DFT results

rVV10 predicts that YAlBN3 (P-3m1) has a volume of the conventional unit cell of 169.3 Å³, a number of atoms in the cell of 12 and a volume per atom of 14.10 Å³.

DFT-r2SCAN predicts that Pd (R-3m) has a volume of the conventional unit cell (hexagonal axes, 9 atoms) of 134.7 Å³.

MACE-MPA-0 (machine-learned potential) predicts that Ta5NbN6 (P-62m) has a volume of the conventional unit cell of 134.0 Å³, a number of formula units Z of 1 and a volume per atom of 11.17 Å³.

MACE-MPA-0 (machine-learned potential) predicts that PtNiSi2 (Pmn21) has a volume of the conventional unit cell (8 atoms) of 110.4 Å³ and a volume per atom of 13.80 Å³.

GFN1-xTB (tight binding) gives GeSiC2 (Amm2) (remark: doubtful: it relaxed to a cell whose proportions differ from the given one's by over 8%) a volume of the conventional unit cell of 563.7 Å³, a number of formula units Z of 8 and a volume per atom of 17.62 Å³.

RPBE gives BaSnTi2O6 (Amm2) (remark: doubtful: it relaxed to a cell whose proportions differ from the given one's by over 8%) a volume of the conventional unit cell (20 atoms) of 287.4 Å³ and a volume per atom of 14.37 Å³.

DFT-PBEsol predicts that NaLiGa2Te4 (I-4) has a volume of the conventional unit cell of 506.9 Å³ and a number of atoms in the cell of 16.

r²SCAN+U gives In2MoO5 (Cmcm) a volume of the conventional unit cell (Z = 4) of 445.8 Å³.

MACE-MPA-0 (machine-learned potential) predicts that Mn2CoNi (C2/m) has a volume of the conventional unit cell of 184.9 Å³ and a number of atoms in the cell of 16.

DFT-PBEsol gives Y3Ru2Au (P4/mmm) a volume of the conventional unit cell (6 atoms) of 120.2 Å³ and a volume per atom of 20.03 Å³.

DFT-PBEsol gives TiIrZnCu (F-43m) a volume of the conventional unit cell (Z = 4) of 218.8 Å³.

SevenNet-0 (machine-learned potential) gives orthorhombic FeTe2 a volume of the conventional unit cell (Z = 2) of 127.7 Å³.

DFT-r2SCAN predicts that Sr2CdO3 (P-3m1) has a volume of the conventional unit cell of 94.21 Å³, a number of formula units Z of 1 and a volume per atom of 15.70 Å³.

SG4 predicts that Nb2Ta2CN2 (Imm2) has a volume of the conventional unit cell (14 atoms) of 165.7 Å³ and a volume per atom of 11.84 Å³.

DFT-r2SCAN gives BaSn5 (P6/mmm) a volume of the conventional unit cell (Z = 1) of 191.6 Å³.

DFT-r2SCAN gives Sr7Ca5Cd4 (P4mm) a volume of the conventional unit cell (16 atoms) of 648.6 Å³ and a volume per atom of 40.54 Å³.

DFT-PBEsol gives Hf3TaN (Pm-3m) a volume of the conventional unit cell (5 atoms) of 85.16 Å³.

DFT (LDA) gives In4AlGa3N8 (Pm) a volume of the conventional unit cell of 207.7 Å³ and a number of formula units Z of 1.

EAM (force field) predicts that Ta3Al2 (P4/mbm) has a volume of the conventional unit cell of 175.1 Å³ and a number of atoms in the cell of 10.

MACE-MPA-0 (machine-learned potential) gives RbErTe2 (R-3m) a volume of the conventional unit cell (hexagonal axes, 12 atoms) of 449.5 Å³.

DFT-PBEsol gives Ta2W5 (R-3m) a volume of the conventional unit cell (hexagonal axes, Z = 3) of 339.0 Å³ and a volume per atom of 16.14 Å³.

DFT-PBEsol predicts that LiOsF6 (R-3) has a volume of the conventional unit cell (hexagonal axes) of 324.8 Å³ and a number of atoms in the cell of 24.

MEAM (force field) gives MnFe4 (C2/m) a volume of the conventional unit cell (Z = 2) of 118.3 Å³.

DFT (LDA) gives CaN6 (Fddd) a volume of the conventional unit cell of 688.0 Å³, a number of formula units Z of 8 and a volume per atom of 12.29 Å³.

PET-OMat-S (machine-learned potential) gives Li4Al2GaBSe8 (C2) a volume of the conventional unit cell of 716.1 Å³ and a number of formula units Z of 2.

DFT-r2SCAN gives Cd2Pb2SSe3 (P3m1) a volume of the conventional unit cell of 259.0 Å³, a number of formula units Z of 1 and a volume per atom of 32.37 Å³.

DFT-PBEsol gives Ta3AlC (Cmcm) a volume of the conventional unit cell (Z = 4) of 292.0 Å³.

r²SCAN+D3(BJ) gives In2TeSe (P-3m1) a volume of the conventional unit cell (8 atoms) of 262.1 Å³ and a volume per atom of 32.77 Å³.

rev-vdW-DF2 gives Ce2GeBr2 (P-3m1) a volume of the conventional unit cell (Z = 1) of 154.0 Å³.

DFT-r2SCAN predicts that La6ScAg5 (Cmmm) has a volume of the conventional unit cell (Z = 2) of 677.5 Å³ and a volume per atom of 28.23 Å³.

DFT-PBE predicts that Fe2Co7Ni (P3m1) has a volume of the conventional unit cell (Z = 1) of 110.2 Å³.

rVV10 gives C12H9NOS2 (P21/c) (remark: doubtful: the cell isn't fully relaxed) a volume of the conventional unit cell of 1070 Å³ and a number of atoms in the cell of 100.